DFT results

With PET-OMat-S (machine-learned potential), we obtain for CuIr2Mg3 (Cmmm, #65) (remark: without LO-TO splitting) an ω_max(Γ) of 353 cm⁻¹. Calculations on In2Au3Pd2 (C2/m, #12) with r2SCAN yield a ρλ product along the least favorable axis of 13.4 ×10⁻¹⁶ Ω m².